{"compound": "rhombohedral CeZnN₂", "space_group": "No. 166", "method": "r²SCAN", "calculated least direct gap [eV]": 1.72}
{"compound": "Rb2WO4", "space_group": "C2/m", "method": "r²SCAN", "calculated least direct gap [eV]": 5.35}
{"compound": "rhombohedral CdAl₄As₄Se", "space_group": "No. 160", "method": "HSE", "calculated least direct gap [eV]": 2.34, "density [g/cm³]": 4.16, "energy above competing phases [meV/atom]": 13}
{"compound": "tetragonal FrSr₂Ta₃O₁₀", "space_group": "No. 123", "method": "HSE", "calculated least direct gap [eV]": 3.90, "calculated band gap with spin-orbit coupling [eV]": 3.42, "calculated least direct gap with spin-orbit coupling [eV]": 3.76}
{"compound": "orthorhombic Fr₂CoCrS₄", "space_group": "No. 70", "method": "r2SCAN+rVV10", "calculated least direct gap [eV]": 0.28, "calculated band gap with spin-orbit coupling [eV]": 0.10}
{"compound": "Cs2ZnSnTe4", "space_group": "I-42m", "method": "HSE", "calculated least direct gap [eV]": 2.17, "calculated band gap with spin-orbit coupling [eV]": 1.42, "density [g/cm³]": 5.03, "energy above competing phases [meV/atom]": 23}
{"compound": "monoclinic Tl₂WO₄ (thallium tungstate)", "space_group": "No. 5", "method": "HSE", "calculated least direct gap [eV]": 4.35}
{"compound": "trigonal Cs₃Bi₂I₆Cl₃", "space_group": "No. 164", "method": "vdW-DF3-opt2", "calculated least direct gap [eV]": 1.89, "measured": "band gap = 2.07 eV"}
{"compound": "V4O7F5", "space_group": "P1", "method": "HSE", "calculated least direct gap [eV]": 2.57}
{"compound": "monoclinic Na₄OsN₃", "space_group": "No. 9", "method": "r²SCAN", "calculated least direct gap [eV]": 0.77, "calculated band gap with spin-orbit coupling [eV]": 0.70}
{"compound": "RbCo2RhCl8", "space_group": "R-3", "method": "HSE", "calculated least direct gap [eV]": 3.01}
{"compound": "AgBSe2", "space_group": "Pna21", "method": "HSE", "calculated least direct gap [eV]": 2.74, "calculated band gap with spin-orbit coupling [eV]": 2.70}